r²SCAN run on Mg₆YSr (Amm2) finished: energy above the ground-state hull = 67 meV atom⁻¹, atomisation energy per atom = 2.05 eV per atom, electronic density of states at the Fermi level N(EF) = 0.72 per eV per atom, unrenormalized Sommerfeld coefficient γ0 = 13.52 mJ/(mol K²), theoretical density = 2.46 g/cm3